Calculated properties

* RhBr3 (C2/m): vdW-DF2 atomic volume 29.1 Å³ per atom
* Ni4CoV4 (I4/mmm): WC theoretical band gap 0.00 eV
* LaAgZn2 (Pnma), (001) surface, 15.3 Å film: HISS density of electronic states g(E) within roughly 0.2 eV on either side of the Fermi level 0.627 states/eV per atom
* Ru2LaC2 (Fddd): DFT-r2SCAN interband part of Im ε(ω) at a photon energy of 0.5 eV 38, interband part of Im ε(ω) at a photon energy of 0.75 eV 17, interband part of Im ε(ω) at a photon energy of 1 eV 12, interband part of Im ε(ω) at a photon energy of 1.25 eV 10, interband part of Im ε(ω) at a photon energy of 1.5 eV 15, interband part of Im ε(ω) at a photon energy of 2 eV 21
* La2Rh4Sn3Bi (P-4m2): DFT-r2SCAN Bi-6p N(E_F) per eV per Bi atom 0.23
* CuSc2Ge2 (P4/mbm): DFT-r2SCAN average QTAIM atomic volume of Sc 11.7 Å3, average QTAIM atomic volume of Cu 18.5 Å3, average QTAIM atomic volume of Ge 22.7 Å3
* La3YS4 (Cmmm): DFT-r2SCAN elastic stiffness constant C44 24.7 GPa, elastic stiffness constant C55 90.2 GPa, elastic stiffness constant C66 22.7 GPa
* non-crystalline (SiO2)0.695(La2O3)0.22(TiO2)0.085: DFT-HSE06 (remark: a learned potential made the glass) theoretical band gap including tail states 4.86 eV